First-principles data

When TiFeGe [I4/mmm] is calculated with r2SCAN meta-GGA, the unit cell volume is 174.2 Å³ and the number of atoms in the cell is 12. When Ag1 Ga1 Mg1 S4 Zn1 [I-4] is calculated with DFT (PBEsol), the unit cell volume (16 atoms) is 334.1 Å³ and the volume per atom is 20.88 Å³. We ran MACE-MPA-0 (machine-learned potential) on C4 Mo3 Nb1 Ta4 [Pm] and found that its unit cell volume is 159.9 Å³ and its number of formula units Z is 1. We ran HSE06 hybrid DFT on Gd1 Rh2 Si2 [I4/mmm] and found that its volume of the conventional unit cell (10 atoms) is 163.0 Å³ and its volume per atom is 16.30 Å³. When Ir4 V3 Zn1 [P4/mmm] is calculated with r2SCAN meta-GGA, the conventional cell volume is 110.0 Å³ and the number of atoms in the cell is 8. When Ge1 In2 Te4 [R-3m] is calculated with rVV10, the conventional cell volume (hexagonal axes, Z = 3) is 664.9 Å³. When orthorhombic perovskite RbNbO3 is calculated with PET-OMat-S (machine-learned potential), the unit cell volume is 147.0 Å³, the number of atoms in the cell is 10 and the volume per atom is 14.70 Å³. We ran DFT (PBEsol) on Al8P7As [R3m] and found that its cell volume (hexagonal axes) is 995.8 Å³ and its number of formula units Z is 3. When F4 La1 Li1 [I41/a] is calculated with r2SCAN meta-GGA, the cell volume is 328.6 Å³ and the number of atoms in the cell is 24. We ran HSE06 hybrid DFT on La2 S3 Se2 Te1 Tl3 Y1 [P1] and found that its unit cell volume (12 atoms) is 371.3 Å³ and its volume per atom is 30.94 Å³. When B1 PbTe is calculated with DFT (PBE), the unit cell volume (8 atoms) is 282.6 Å³. We ran r2SCAN+rVV10 on Cu2 Mg1 S3 Se1 Si1 [Pmn21] and found that its unit cell volume is 306.2 Å³ and its number of formula units Z is 2.